Simulation summary

[r²SCAN] trigonal MgO₃Zn₂ in P-3m1, No. 164: unit-cell volume = 57.61 Å³, number of atoms in the cell = 6